Computed values

Formula  Symmetry  Case  Method  Remark  Result
Ni2CoSbO6  #1  121Sb Mössbauer spectroscopy  r2SCAN  -  Sb Mössbauer shift δ (w.r.t. InSb) 7.07 mm/s; antimony nuclear quadrupole coupling e²Qq -2.54 mm/s; Vzz at the Sb nucleus 5.79 ×10²¹ V/m²; Sb quadrupolar asymmetry parameter ηQ 0.24
HfIrSn  #62  -  PBEsol  -  V/N 19 Å³ per atom
FeGa3  #136  holes  r2SCAN with spin–orbit coupling  The undoped crystal's own electrons and holes change the coefficient by 10 μV/K or more up to 10¹⁹ per cm³ at 600 K and up to 10²⁰ at 900 K, and the second set's often at heavier doping and lower temperature too. Those values, of which some even have their sign reversed, hang on the gap, and on giving electrons and holes the same relaxation time. HSE06 gives these bands a gap of 0.94 eV  thermopower at 900 K for a doping level of 1e+18 cm⁻³ -40 μV K⁻¹; thermopower at 900 K for a doping level of 1e+19 cm⁻³ 42 μV K⁻¹; thermopower at 900 K for a doping level of 1e+20 cm⁻³ 329 μV K⁻¹; thermopower at 900 K for a doping level of 1e+21 cm⁻³ 198 μV K⁻¹
La4RuGa  #15  -  r2SCAN  -  Ga 4s PDOS per atom integrated over occupied states 1.2; normalized first moment of the occupied Ga 4s projected density of states about EF -5.77 eV; Ga 4p PDOS per atom integrated over occupied states 2.2; normalized first moment of the occupied Ga 4p projected density of states about EF -1.14 eV
RbSrPO4  #62  holes  r2SCAN with spin–orbit coupling  -  (PF/τ)_max (300 K) 9.3 ×10¹⁰ W/(m K² s)
FrK4F5  #12  -  r2SCAN  -  rms displacement of Fr along the a axis at 298 K 0.142 Å; root-mean-square displacement of francium atoms along b at 298 K 0.122 Å; Fr c-axis RMS displacement at 298 K 0.134 Å; rms displacement of K along the a axis at 298 K 0.132 Å; root-mean-square displacement of potassium atoms along b at 298 K 0.131 Å; K c-axis RMS displacement at 298 K 0.138 Å
SiP2Se6  #146  conduction electrons  HSE06 with spin–orbit coupling  -  highest power factor normalised by the relaxation time at 300 K with a Seebeck coefficient of magnitude no less than 100 microvolts per K 1.9 ×10¹⁰ W/(m K² s); highest power factor normalised by the relaxation time at 600 K with a Seebeck coefficient of magnitude no less than 100 microvolts per K 21 ×10¹⁰ W/(m K² s)
Cu2HgSiTe3S  Cm  -  HSE06 with spin–orbit coupling  -  intrinsic σ/τ at 600 K 0.0029 ×10¹⁸ per Ω m s; intrinsic σ/τ at 900 K 0.056 ×10¹⁸ per Ω m s
AlTe2Br4  #139  -  r2SCAN+rVV10  -  mass density 3.91 g/cc; energy relative to the most stable decomposition products 42 meV atom⁻¹; energy of cohesion 2.85 eV atom⁻¹
NbRh4Pt4  #139  -  r2SCAN  -  compression modulus 275 GPa
Y2VRu3  #194  -  r2SCAN  -  shear modulus of elasticity 33.2 GPa; E 93.0 GPa; Poisson's ratio σ 0.40; mass density 8.39 g/cc; bulk modulus 155 GPa; A^U 2.4
Y4CuAl  #15  -  r2SCAN  -  Y 4d PDOS per atom integrated over occupied states 2.0; normalized first moment of the occupied Y 4d projected density of states about EF -1.25 eV; Cu 3d PDOS per atom integrated over occupied states 9.7; normalized first moment of the occupied Cu 3d projected density of states about EF -3.36 eV; Al 3p PDOS per atom integrated over occupied states 2.6; normalized first moment of the occupied Al 3p projected density of states about EF -1.46 eV
Pm-3m Ti3InN(111) on P63mc AlN(10-10)  -  -  r2SCAN+rVV10  -  shortest film–substrate distance 1.98 Å; interfacial dipole shift 1.03 eV
LiPrO2  P21/c  Nd on Pr's site, in the growth that favours it most  r2SCAN with HSE06 band edges  -  formation energy at the VBM for charge state 0 0.04 eV; formation energy at the VBM for charge state -2 10.64 eV
Cu3Ge (001) [Pmmn]/Ga2Te5 (101) [I4/m] junction  -  -  r2SCAN+rVV10  this method failed a lab check: work of separation  work of separation W_sep 1.07 J/m^2
Hf2Ni4ZnIn  #164  -  r2SCAN  -  Hf 5d PDOS per atom integrated over occupied states 3.1; normalized first moment of the occupied Hf 5d projected density of states about EF -2.52 eV; Ni 3d PDOS per atom integrated over occupied states 8.9; normalized first moment of the occupied Ni 3d projected density of states about EF -2.00 eV; Zn 3d PDOS per atom integrated over occupied states 9.9; normalized first moment of the occupied Zn 3d projected density of states about EF -7.19 eV